Calculated properties

r²SCAN predicts that PdP3 (palladium triphosphide) (space group Im-3) has a resistivity at 300 K of 93.0 μΩ cm.

r²SCAN predicts that CuAl4Si (space group R-3m) has a resistivity at 300 K of 12.9 μΩ cm.

In the lab, MoB (I41/amd) shows a resistivity of 45 μΩ cm (α, tetragonal). r²SCAN predicts that MoB (molybdenum monoboride) (space group I41/amd) has a resistivity at 300 K of 13.0 μΩ cm.

r²SCAN predicts that HfSiTe (hafnium silicon telluride) (space group P4/nmm) has a resistivity at 300 K of 16.3 μΩ cm.

PBEsol gives Zr4AgZn (space group P4/mmm) a resistivity at 300 K of 56.1 μΩ cm.

r²SCAN predicts that Zr3TaC4 (space group Pm-3m) has a resistivity at 300 K of 20.4 μΩ cm.

PBEsol predicts that ZrWSi (space group Fmmm) has a resistivity at 300 K of 51.7 μΩ cm.

r²SCAN predicts that IrPdCuGa (space group F-43m) has a resistivity at 300 K of 5.0 μΩ cm.

PBEsol predicts that Nb3Mo5 (space group P-4m2) has a resistivity at 300 K of 5.1 μΩ cm.

r²SCAN gives CaPdIn (space group Pnma) a resistivity at 300 K of 19.0 μΩ cm.

PBEsol gives CaNiSn3 (space group I4mm) a resistivity at 300 K of 24.3 μΩ cm.

r²SCAN predicts that MgAgAu2 (space group I4/mmm) has a resistivity at 300 K of 4.3 μΩ cm.

r²SCAN gives RhIn2 (space group Fm-3m) (using the AuIn2 cell parameters) a resistivity at 300 K of 11.9 μΩ cm.

PBEsol+SOC predicts that Sc5Bi4Te (space group I4/m) has a resistivity at 300 K of 27.0 μΩ cm.

r²SCAN gives TmRuGe (space group Pnma) a resistivity at 300 K of 68.0 μΩ cm.

PBEsol predicts that V2In (space group I4/mmm) (+1.5% uniaxial strain along [001]) has a resistivity at 300 K of 16.6 μΩ cm.